Within r²SCAN, Ba<sub>4</sub>Te<sub>3</sub>S in #221 is found to have a volume of the unit cell of 332.5 Å³ and a number of atoms in the cell of 8.
Ga5N2P2Sb in R3m was studied in PBEsol, where its conventional cell volume (hexagonal axes, 30 atoms) equals 536.0 Å³.